First-principles data

When GaSbSe3 [Cc, no. 9] is calculated with PBE, the cell volume V is 586.9 Å³, the number of formula units Z is 4 and the volume per atom is 29.34 Å³.
When PtAu [P-6m2, no. 187] is calculated with RPBE, the conventional cell volume (Z = 1) is 34.32 Å³.
When ZrSnHf2Si2O12 [C2, no. 5] is calculated with PBEsol, the conventional cell volume (Z = 2) is 724.6 Å³.
We ran r²SCAN on Y6TeO12 [R-3, no. 148] and found that its unit-cell volume (hexagonal axes) is 774.1 Å³ and its number of atoms in the cell is 57.
When η-uranyl oxide is calculated with r²SCAN, the conventional cell volume (Z = 4) is 215.9 Å³.
When ZnGa2ZrN4 [I-4, no. 82] is calculated with SevenNet-0+D3(BJ) (machine-learned potential), the unit cell volume is 202.9 Å³, the number of atoms in the cell is 16 and the volume per atom is 12.68 Å³.
We ran r2SCAN+rVV10 on GdTi3Te6 [R-3] and found that its volume of the unit cell (hexagonal axes, 30 atoms) is 870.0 Å³.
When MgZrGa2 [P4/mmm, no. 123] is calculated with MACE-MPA-0 (machine-learned potential), the unit cell volume is 73.15 Å³, the number of atoms in the cell is 4 and the volume per atom is 18.29 Å³.